According to r2SCAN, γ′-Co3Nb has a unit cell volume of 47.52 Å³, a number of formula units Z of 1 and a volume per atom of 11.88 Å³.

According to r2SCAN+rVV10, SbSrTh in I4/mmm has a unit cell volume (Z = 4) of 400.6 Å³ and a volume per atom of 33.38 Å³.

According to SevenNet-0 (machine-learned potential), Al2GaInO6 in Cm has a unit cell volume of 226.2 Å³ and a number of formula units Z of 2.

At the rev-vdW-DF2 level, MgZn5 in R32 shows a unit cell volume (hexagonal axes) of 283.1 Å³ and a number of formula units Z of 3.